Computed values

[r2SCAN] Fe9 La1 V2 (#166): E above hull = 163 meV atom⁻¹, cohesive energy (E_coh) = 4.53 eV per atom, total density of states (TDOS) at EF = 0.74 per eV per atom, γ_bare = 20.9 mJ/(mol K²), D_calc = 7.26 g/cm3